DFT (r2SCAN) run on CrZr2NbN4 [I-4m2], spins alternating (001) planes (remark: doubtful: it includes the strain energy of another functional's geometry) finished: E − E(FM start) = -23.75 meV per Cr atom